Computed values

* Al3BC [P63/mmc]: diffusion Monte Carlo on cohesion (with LDA's fixed nodes, against r²SCAN) DMC correction to the cohesive energy -0.11 eV atom⁻¹